Computed values

CoCrO4 (space group Pnma) | r2SCAN+U | stiffness matrix element C<sub>11</sub>: 80.0 GPa | stiffness matrix element C<sub>12</sub>: 2.4 GPa | stiffness matrix element C<sub>13</sub>: 25.8 GPa | stiffness matrix element C<sub>22</sub>: 97.6 GPa | stiffness matrix element C<sub>23</sub>: 11.3 GPa | stiffness matrix element C<sub>33</sub>: 71.4 GPa
Au(AsF<sub>6</sub>)F (space group P2<sub>1</sub>/c) | r2SCAN+rVV10 | magnitude of the spin contribution to the gold magnetic moment in the presence of SOC: 0.46 Bohr magnetons
SrFeTeO<sub>6</sub> (space group C2) | r2SCAN+U | isochoric specific heat capacity (298 K): 0.459 J/g·K
La3Ru2Cu4 (space group C2/m) | DFT (PBEsol) | cell volume per atom: 20.0 A^3/atom